First-principles data

Within r2SCAN+U shifted to the HSE06 gap, Cu3NiO(PO4)2 in P21/c is found to have an E_onset (direct absorption, α = 1/μm) of 3.65 eV, a theoretical absorption edge offset above E_g of 0.07 eV, an E_onset (direct absorption, α = 10/μm) of 3.92 eV, an absorption coefficient at 589 nm from direct transitions of 0.00 per μm and an ideal solar cell efficiency η (thickness L = 0.5 μm, direct absorption) of 0.7 %.

Within r2SCAN meta-GGA, Pd₈TiGe₂ in C2/m is found to have a volume of 15.1 Å³ per atom.

a hexagonal YCu₅ (101̄0) contact to HfO₂ (010) (Pbca) was studied in r2SCAN+rVV10 with HSE06 band edges (remark: this method failed a lab check: a barrier's change between two metals on one substrate), where its E_c − E_F at the interface equals 1.18 eV and its E_F − E_v at the interface equals 4.83 eV.

Within r2SCAN+rVV10, CdK₂SbH in P2₁/m is found to have a volume of 28.1 Å³ per atom.

Ge₂SiN₄ in Imma was studied in DFT (PBEsol), where its volume equals 9.4 Å³ per atom.

Holes in potassium tetrachloroplatinate(II) in P4/mmm was studied in r2SCAN+SOC, where its thermopower at 900 K for a doping level of 1e+18 cm⁻³ equals 795 μV K⁻¹, its thermopower at 900 K for a doping level of 1e+19 cm⁻³ equals 597 μV K⁻¹, its thermopower at 900 K for a doping level of 1e+20 cm⁻³ equals 398 μV K⁻¹ and its thermopower at 900 K for a doping level of 1e+21 cm⁻³ equals 196 μV K⁻¹.

Within DFT (PBEsol), Sb substituting for Mg (site 1 of 2) in Mg2WMoO6 in R3 (1 in 8) is found to have a substitution energy E_sub of 5.21 eV.

Within r2SCAN meta-GGA, InAlB₂O₆ in R3̄ (temp. 600 K) is found to have a phonon frequency at 50% of cumulative κ_lat (grain size 100 nm) of 124 cm-1 and a phonon frequency at 90% of cumulative κ_lat (grain size 100 nm) of 383 cm-1.

Within HSE06+SOC, Al0.1875Ga0.8125N/Al0.3125Ga0.6875N on Al0.1875Ga0.8125N(0001) is found to have a conduction band offset of the second layer with respect to the first layer of 0.132 eV, a theoretical band gap E_g of the first layer of 3.603 eV and a theoretical band gap E_g of the second layer of 3.855 eV.

A Sb dopant on a Mo site (SbMo) in molybdenum(VI) oxide-II (at the chemical potentials of the host's decomposition phases) was studied in r2SCAN+rVV10 with HSE06 band edges, where its defect formation energy at the valence band maximum (q = +3) equals 0.16 eV, its defect formation energy at the valence band maximum (q = +2) equals 0.21 eV, its defect formation energy at the valence band maximum (q = +1) equals 1.29 eV, its defect formation energy at the valence band maximum (q = 0) equals 2.38 eV and its defect formation energy at the valence band maximum (q = -1) equals 4.44 eV.

Th₃₁Y in Pm3̄m was studied in r2SCAN meta-GGA, where its magnetic moment per atom equals 0.00 μB per atom.

Au2AgSb in Pmc21 was studied in r2SCAN meta-GGA, where its average Au Bader charge equals -0.34 e, its average Ag Bader charge equals 0.19 e and its average Sb Bader charge equals 0.48 e.